monoclinic Ti2MoWS2Te6 (Cm) by HSE06 (remark: doubtful: it includes the strain energy of another functional's geometry) => excess enthalpy over a mechanical mixture of P3m1 TiMoSTe3 and P3m1 TiWSTe3 -0.743 meV/atom